Simulation summary

compound; symmetry; theory; remark; result
K2Mn3Cl8; C2/m; r²SCAN+U+rVV10; -; "energy above hull 25 meV/atom; density 2.52 g/cm³"
CrPSe3; P2_1/m; r²SCAN+rVV10; -; "energy above hull 26 meV/atom; cohesive energy 3.53 eV/atom; density 4.75 g/cm³"
K2ReBr5Cl; I4mm; r²SCAN+rVV10; -; "energy above hull 6 meV/atom; cohesive energy 3.31 eV/atom; density 4.36 g/cm³; formation energy with spin-orbit coupling -1.238 eV/atom"
PuEr2Ca3N6; C2/m; r2SCAN meta-GGA; 4f levels left out; "energy above hull 2 meV/atom; density 7.55 g/cm³; net moment without 4f moments 2 μB per formula unit"
MnP4O12; Pbcn; r²SCAN+U; -; "energy above hull 32 meV/atom; density 2.72 g/cm³"
AuBi3S5; C2/m; r²SCAN+rVV10; -; "energy above hull 45 meV/atom; cohesive energy 3.32 eV/atom; density 7.24 g/cm³; formation energy with spin-orbit coupling -0.239 eV/atom"
(C10H10N2)(C4O4); P-1; r²SCAN+rVV10; -; "energy above hull 284 meV/atom; cohesive energy 5.28 eV/atom; density 1.64 g/cm³"
Ba2Cu; C2/m; r²SCAN+rVV10; -; "energy above hull 21 meV/atom; cohesive energy 2.85 eV/atom; density 4.30 g/cm³"
PuRb2Te3; C2/m; r²SCAN+rVV10; -; "energy above hull 62 meV/atom; cohesive energy 3.40 eV/atom; density 5.48 g/cm³; formation energy with spin-orbit coupling -1.256 eV/atom"
Ga6CoSr2; C2/m; r2SCAN meta-GGA; -; "energy above hull 147 meV/atom; cohesive energy 3.15 eV/atom; density 5.66 g/cm³"
C13H15N3O5; P-1; r²SCAN+rVV10; -; "energy above hull 153 meV/atom; cohesive energy 4.93 eV/atom; density 1.52 g/cm³"
VBr3F6; P-1; r²SCAN+rVV10; -; "energy above hull 4 meV/atom; cohesive energy 3.38 eV/atom; density 3.58 g/cm³"
CoLi6Cl8; Fm-3m; r²SCAN+U; -; "energy above hull 0.0 meV/atom; density 2.38 g/cm³"
Ba2ZnCl6; P21/c; r²SCAN+rVV10; -; "energy above hull 14 meV/atom; cohesive energy 4.04 eV/atom; density 3.78 g/cm³"
HoOCl; P4/nmm; r2SCAN meta-GGA; 4f levels left out; "energy above hull 24 meV/atom; density 7.24 g/cm³"
SrCu4TiO17P4; P42_12; r²SCAN+U; -; "energy above hull 0.0 meV/atom; density 4.09 g/cm³"
Ti4Lu3O12; Pnma; r²SCAN+U; -; "energy above hull 0.0 meV/atom; density 7.11 g/cm³"
PaPdBr6; C2/m; r²SCAN+rVV10; -; "energy above hull 27 meV/atom; cohesive energy 3.74 eV/atom; density 5.47 g/cm³; formation energy with spin-orbit coupling -1.226 eV/atom"
C8H5ClO3; P2_1/c; r²SCAN+rVV10; -; "energy above hull 283 meV/atom; cohesive energy 5.21 eV/atom; density 1.77 g/cm³"
GaMnO3; Cmcm; r²SCAN+U; -; "energy above hull 47 meV/atom; density 5.46 g/cm³"
KVH2P2O6; Cmc2_1; r²SCAN+U; -; "energy above hull 0.0 meV/atom; density 2.75 g/cm³"
Au2Rb4O; I4/mmm; r2SCAN meta-GGA; -; "energy above hull 24 meV/atom; cohesive energy 2.43 eV/atom; density 4.82 g/cm³; formation energy with spin-orbit coupling -0.583 eV/atom"
ULi2At6; P-31m; r²SCAN+rVV10; -; "energy above hull 0.0 meV/atom; density 7.17 g/cm³; formation energy with spin-orbit coupling -0.867 eV/atom"
PrCuSe2; P21/c; r2SCAN meta-GGA; 4f levels left out; "energy above hull 0.0 meV/atom; density 6.58 g/cm³"